Simulation summary

Within revPBE, 9R-BaRuO3 (space group R-3m) is found to have a spin contribution to the Ru magnetic moment of 0.75 Bohr magnetons.